In experiments on BPO4 (I-4), the density is 2.802 g/cm³ (high-cristobalite type, X-ray density). cristobalite-type boron orthophosphate (space group I-4) was studied in r2SCAN meta-GGA, where its energy above the ground-state hull equals 0.0 meV per atom, its cohesive energy per atom equals 5.97 eV per atom and its density ρ equals 2.79 g/cm^3. Within r2SCAN+rVV10, K3USn2Te6 (space group C2/m) is found to have an effective electron mass in the b direction of 2.6 m₀, an electron effective mass along [100] of 3.3 m₀ and an electron effective mass perpendicular to the ab plane of 32 m₀. Within r2SCAN+rVV10, Sr2CuCl6 (space group P21/c) (remark: without LO-TO splitting) is found to have a highest-frequency Γ mode without LO–TO splitting of 304 cm⁻¹. Within HSE06 + spin-orbit coupling, electrons in NiP2Se6 (space group C2) is found to have a thermoelectric power at room temperature and a carrier density of 1e+18 cm⁻³ of -604 μV K⁻¹, a thermoelectric power at room temperature and a carrier density of 1e+19 cm⁻³ of -407 μV K⁻¹, a thermoelectric power at room temperature and a carrier density of 1e+20 cm⁻³ of -221 μV K⁻¹ and a thermoelectric power at room temperature and a carrier density of 1e+21 cm⁻³ of -75 μV K⁻¹. Within HSE06 hybrid DFT, C6H8CuN6O8 (space group P21/c) is found to have a maximum absolute local magnetic moment on Cu (atomic-sphere integration) of 0.77 μ_B. TiZrNbN2 (space group R3m) was studied in DFT (PBEsol), where its V/N equals 12.4 Å³/atom. Ti2VSe4 (space group C2/m) was studied in r2SCAN meta-GGA, where its G equals 47.7 GPa, its modulus of elasticity equals 116 GPa, its negative ratio of transverse to axial strain equals 0.21, its density ρ equals 5.49 g/cm^3, its bulk modulus of elasticity equals 67.4 GPa and its elastic anisotropy index Aᵁ equals 0.19. Within r2SCAN meta-GGA, lithium trihydrogen selenite (Li(H2SeO3)(HSeO3)) (space group Pc) is found to have a phonon contribution to the Helmholtz free energy (T = 50 K) of 124 meV per atom, a phonon contribution to the Helmholtz free energy (T = 100 K) of 122 meV per atom, a phonon contribution to the Helmholtz free energy (T = 200 K) of 113 meV per atom, a phonon contribution to the Helmholtz free energy (T = 298 K) of 98 meV per atom, a phonon contribution to the Helmholtz free energy (T = 600 K) of 24 meV per atom and a phonon contribution to the Helmholtz free energy (T = 1000 K) of -123 meV per atom. The (110) surface of triniobium germanide (Nb3Ge) (space group P42/n) was studied in r2SCAN meta-GGA, where its electron work function equals 3.69 eV. CsNdS2 (space group P63/mmc) (at 300 K) was studied in r2SCAN+rVV10, where its phonon thermal conductivity in the a direction inside one 100 nm grain equals 3.0 W/(m·K), its κ_L along b in a single 100 nm grain equals 3.0 W/(m·K) and its phonon thermal conductivity in the c direction inside one 100 nm grain equals 1.4 W/(m·K). Within HSE06 + spin-orbit coupling, electrons as charge carriers in LaAsO3 (space group P21/m) is found to have a thermoelectric power at 600 K and a carrier density of 1e+18 cm⁻³ of -646 μV K⁻¹, a thermoelectric power at 600 K and a carrier density of 1e+19 cm⁻³ of -448 μV K⁻¹, a thermoelectric power at 600 K and a carrier density of 1e+20 cm⁻³ of -256 μV K⁻¹ and a thermoelectric power at 600 K and a carrier density of 1e+21 cm⁻³ of -99 μV K⁻¹. MgNi3B2 (space group P6422) was studied in r2SCAN meta-GGA, where its direction-averaged coefficient of linear thermal expansion (CLTE) at room temperature equals 9.3 ppm/°C, its average linear CTE (300–1000 K) equals 11.0 ppm/°C, its α_L (full QHA, 300 K) equals 9.7 ppm/°C, its electronic component α_e of the coefficient of thermal expansion equals 0.1 ppm/°C, its mode-averaged Grüneisen parameter ⟨γ⟩ at room temperature equals 1.66 and its (∂P/∂T)_V at room temperature equals 5.6 MPa/K. Electrons as charge carriers in As2TeSe2 (space group R-3m) was studied in HSE06 + spin-orbit coupling, where its thermoelectric power at 600 K and a carrier density of 1e+18 cm⁻³ equals -430 μV K⁻¹, its thermoelectric power at 600 K and a carrier density of 1e+19 cm⁻³ equals -282 μV K⁻¹, its thermoelectric power at 600 K and a carrier density of 1e+20 cm⁻³ equals -147 μV K⁻¹ and its thermoelectric power at 600 K and a carrier density of 1e+21 cm⁻³ equals -67 μV K⁻¹. Within r2SCAN + spin-orbit coupling, p-type carriers in RbNaO (space group P4/nmm) is found to have a thermoelectric power at room temperature and a carrier density of 1e+18 cm⁻³ of 728 μV K⁻¹, a thermoelectric power at room temperature and a carrier density of 1e+19 cm⁻³ of 531 μV K⁻¹, a thermoelectric power at room temperature and a carrier density of 1e+20 cm⁻³ of 338 μV K⁻¹ and a thermoelectric power at room temperature and a carrier density of 1e+21 cm⁻³ of 173 μV K⁻¹. Within DFT-LDA, MnIrSn (space group F-43m) (remark: in its own antiferromagnetic order) is found to have a magnetic moment of 0.00 μB per atom. Within r2SCAN+U, NiGaTeO6 (space group P-31c) is found to have an O NQCC (absolute value) of 6.38 MHz and a highest NQR transition frequency for O of 1.71 MHz. Ge2P2S6 (space group P21/c) was studied in r2SCAN meta-GGA, where its elastic modulus c46 equals -2.3 GPa. Within HSE06 hybrid DFT, Ti2Bi (space group I4/mmm) (remark: without LO-TO splitting) is found to have a highest-frequency Γ mode without LO–TO splitting of 283 cm⁻¹. CuAgZn (space group C2/m) was studied in r2SCAN meta-GGA, where its interband imaginary permittivity ε″ at 3 eV equals 8.5 and its interband imaginary permittivity ε″ at 5 eV equals 3.6. Y2ZnGa3 (space group Pmm2) was studied in r2SCAN meta-GGA, where its reflectance (λ = 450 nm) equals 47 %, its reflectance (λ = 550 nm) equals 44 %, its reflectance (λ = 633 nm) equals 46 % and its reflectance (λ = 650 nm) equals 48 %. KNa2AuS2 (space group Pnnm) was studied in r2SCAN+rVV10 shifted to the HSE06 gap, where its a-axis refractive index at 589 nm equals 2.31, its index of refraction along b at a wavelength of 589 nm equals 2.13 and its n (E ∥ c, λ = 589 nm) equals 2.00. Within r2SCAN meta-GGA, KLaO2 (space group R-3m) is found to have a percent expansion of the a axis for 1% volume expansion of 0.22 and a per cent change in c-axis length for a unit-cell volume change of 1 per cent of 0.56. Within r2SCAN+rVV10, La4GeP2 (space group Cmcm) is found to have an elastic modulus c44 of 24.3 GPa, an elastic modulus c55 of 27.0 GPa and an elastic modulus c66 of 47.6 GPa. Within rigid-ion Morse (force field), MgNiO2 (space group I41/amd) (remark: not the ground state) is found to have a single-crystal elastic constant C44 of 111.0 GPa, a polycrystalline Poisson's ratio ν (Hill average) of 0.250, an aggregate compressional wave velocity V_P of 7.998 km/s, a v_t (polycrystal) of 4.617 km/s and a θ_D from elastic constants of 724.2 K. Sc5Zn4Al (space group P4/mmm) was studied in DFT (PBEsol), where its single-crystal elastic constant C33 equals 110.4 GPa, its single-crystal elastic constant C44 equals 77.97 GPa, its polycrystalline Poisson's ratio ν (Hill average) equals 0.258, its aggregate compressional wave velocity V_P equals 5.610 km/s, its v_t (polycrystal) equals 3.205 km/s and its θ_D from elastic constants equals 403.5 K. YSiBO5 (space group P31) was studied in r2SCAN meta-GGA (remark: signs depend on the cell's orientation), where its Pockels tensor component r22 (electronic part) equals 0.16 pm/V, its Pockels tensor component r11 (electronic part) equals -0.32 pm/V, its Pockels tensor component r51 (electronic part) equals 0.15 pm/V, its Pockels tensor component r41 (electronic part) equals 0.00 pm/V, its Pockels tensor component r33 (electronic part) equals -0.31 pm/V and its Pockels tensor component r13 (electronic part) equals 0.16 pm/V. Within r2SCAN meta-GGA, BaSi7P10 (space group P1) is found to have an energy above the ground-state hull of 0.0 meV per atom, a cohesive energy per atom of 4.18 eV per atom and a density ρ of 2.87 g/cm^3. MgSn2 (space group P-62m) was studied in AM05, where its N(E) within ~0.4 eV of E_F equals 0.516 states/eV per atom. Within r2SCAN meta-GGA, BaGaPO (space group P3m1) (for T = 600 K) is found to have a frequency below which phonons contribute 50% of κ_L of 49 cm⁻¹ and a frequency below which phonons contribute 90% of κ_L of 154 cm⁻¹. Within r2SCAN+rVV10, C9H17B9FeO2 (space group P-1) is found to have a number of 3d electrons per iron atom in filled states of 6.8, a mean energy of the filled iron 3d states measured from the valence band edge of -2.20 eV, a number of 1s electrons per hydrogen atom in filled states of 0.8, a mean energy of the filled hydrogen 1s states measured from the valence band edge of -4.86 eV, a number of 2p electrons per boron atom in filled states of 2.2 and a mean energy of the filled boron 2p states measured from the valence band edge of -3.59 eV. TiBi (space group P4/nmm) was studied in r2SCAN+rVV10, where its Bi NQCC (absolute value) equals 267 MHz and its highest NQR transition frequency for Bi equals 44.5 MHz. Within r2SCAN meta-GGA, Mg2In3Ga2 (space group P-1) is found to have a resistivity × MFP, worst axis of 20.3 ×10⁻¹⁶ Ω m².